Simulation summary

When BaSrZr2O6 (I-42m) is calculated with rigid-ion Morse (force field), the cell volume V is 290.4 Å³ and the number of formula units Z is 2.

When Ta8Ru (I4/mmm) is calculated with DFT (PBEsol), the cell volume V is 307.7 Å³ and the number of atoms in the cell is 18.

We ran vdW-DF3-opt1 on LaZn3Si (P4mm) and found that its cell volume V is 91.74 Å³ and its number of formula units Z is 1.

When B20 MnSi is calculated with DFT (PBEsol), the cell volume V is 89.36 Å³, the number of atoms in the cell is 8 and the volume per atom is 11.17 Å³.

We ran DFT (r2SCAN) on Sc6CoNi3Zn2 (I4mm) (remark: doubtful: the cells may be in different spin or electronic states, so their differences needn't come from the stated change) and found that its cell volume V (Z = 2) is 393.3 Å³.

We ran DFT (PBEsol) on Co2Ni4AlGe5 (I4/mmm) and found that its cell volume V is 290.0 Å³ and its number of atoms in the cell is 24.

We ran r2SCAN+D4 on S8O (Cmc2_1) and found that its cell volume V is 935.6 Å³ and its number of formula units Z is 4.

When C54 TiGe2 (Fddd) is calculated with DFT (PBE), the cell volume V is 387.5 Å³ and the number of formula units Z is 8.

We ran DFT (PBE) on PdPtSbNa (P3m1) and found that its cell volume V (4 atoms) is 85.00 Å³.

When Ce2N2Se (P-3m1) is calculated with DFT (r2SCAN), the cell volume V is 93.39 Å³ and the number of formula units Z is 1.

When LiCu (P4/nmm) is calculated with DFT (r2SCAN), the cell volume V (Z = 4) is 104.4 Å³ and the volume per atom is 13.05 Å³.

We ran PET-OMAD-S (machine-learned potential) on Ca6AuGa (C2/m) and found that its cell volume V is 507.8 Å³, its number of atoms in the cell is 16 and its volume per atom is 31.74 Å³.

When TaW4Mo5 (P4/mmm) is calculated with EAM (force field), the cell volume V (Z = 1) is 160.4 Å³.

When La2NSeF (C2/m) is calculated with DFT (r2SCAN), the cell volume V is 440.8 Å³ and the number of atoms in the cell is 20.

We ran r2SCAN+U on CuRu2O6 (P4_2/mnm) and found that its cell volume V is 185.9 Å³, its number of atoms in the cell is 18 and its volume per atom is 10.33 Å³.

When NaInF2 (R-3m) is calculated with optB88-vdW, the cell volume V (hexagonal axes) is 191.2 Å³ and the number of formula units Z is 3.